Computed values

PET-OMat-S (machine-learned potential) run on NbNi2Al (space group #194), (10-10) surface, 10.4 Å thick film finished: surface energy = 2.67 J/m^2
r2SCAN run on cubic pyrochlore calcium pyroniobate, (111) surface finished: surface energy = 1.36 J/m^2
r2SCAN run on Ho2IrGa3 (space group #8), (001) surface finished: surface energy = 1.27 J/m^2
WC run on OsGa2 (space group #70), (001) surface, 4.3 Å thick film (remark: doubtful: it includes the strain energy of another functional's geometry) finished: surface energy = 1.92 J/m^2
r2SCAN+rVV10 run on K6PbSe4 (space group #186), (10-10) surface finished: surface energy = 0.26 J/m^2
r2SCAN run on Zr3NiAl2N (space group #227), (111) surface, NM calculation finished: surface energy = 2.01 J/m^2
r2SCAN run on Pb2Ta2O7 (space group Ima2), (001) surface finished: surface energy = 0.96 J/m^2
r2SCAN run on baddeleyite-type scandium oxyfluoride, (11-1) surface finished: surface energy = 0.91 J/m^2
PBEsol run on TiCrAs (space group #189), (0001) surface, NM calculation finished: surface energy = 2.54 J/m^2
r2SCAN+rVV10 run on AgCu2AsTe4 (space group #121), (110) surface finished: surface energy = 0.41 J/m^2
AM05 run on Ba2ZnIn (space group Fm-3m), (110) surface, 8.7 Å film (remark: doubtful: it includes the strain energy of another functional's geometry) finished: surface energy = 0.60 J/m^2
r2SCAN+rVV10 run on HgZnSn2Sb4 (space group #82), (100) surface finished: surface energy = 0.52 J/m^2
r2SCAN run on TcAlC2 (space group #194), (10-13) surface finished: surface energy = 2.77 J/m^2
r2SCAN run on Ca2Zn6Ge3 (space group #189), (11-21) surface finished: surface energy = 0.88 J/m^2
r2SCAN run on Sc2Fe (space group #2), (01-2) surface finished: surface energy = 1.40 J/m^2
r2SCAN run on RbAu5 (space group #191), (0001) surface, terminated by a half layer of RbAu2, with 3 Au beneath finished: surface energy = 0.89 J/m^2
r2SCAN run on TiHg (space group #123), (110) surface finished: surface energy = 1.37 J/m^2
r2SCAN run on orthorhombic dicalcium germanide, (102) surface finished: surface energy = 0.82 J/m^2
r2SCAN run on HfTi2N (space group #65), (100) surface finished: surface energy = 2.06 J/m^2
r2SCAN run on LuZrGe4 (space group #38), (110) surface finished: surface energy = 1.30 J/m^2
r2SCAN run on EuAl2Ge (space group #62), (100) surface, Ge-terminated, with EuAl beneath finished: surface energy = 1.15 J/m^2
r2SCAN-L run on SnGeSiO6 (space group P312), (11-20) surface, 7.2 Å film (remark: doubtful: it includes the strain energy of another functional's geometry) finished: surface energy = 1.53 J/m^2
PBEsol run on β-MoNi4, (101) surface, 11.9 Å thick film finished: surface energy = 3.11 J/m^2
LDA run on YWO4 (space group #15), (010) surface, 10.9 Å thick film (remark: doubtful: it includes the strain energy of another functional's geometry) finished: surface energy = 1.19 J/m^2
r2SCAN run on Ba3SrCa2Mo2O12 (space group #115), (113) surface finished: surface energy = 1.03 J/m^2
WC run on Ga2PBi (space group #122), (110) surface, 6.2 Å thick film (remark: doubtful: it includes the strain energy of another functional's geometry) finished: surface energy = 0.61 J/m^2
r2SCAN run on LaCoGe (space group #109), (114) surface finished: surface energy = 1.22 J/m^2
r2SCAN+rVV10 run on MnBi (manganese bismuth) (space group #129), (102) surface (remark: perhaps lowered by a distortion) finished: surface energy = 0.27 J/m^2
r2SCAN run on HgAuTeF (space group #11), (102) surface finished: surface energy = 0.33 J/m^2
r2SCAN run on Pt2Zn (space group #164), (0001) surface finished: surface energy = 0.99 J/m^2
r2SCAN run on SrZnBiH (space group #156), (11-22) surface finished: surface energy = 0.61 J/m^2
r2SCAN+U run on inverse trirutile Cr2WO6, (100) surface finished: surface energy = 1.55 J/m^2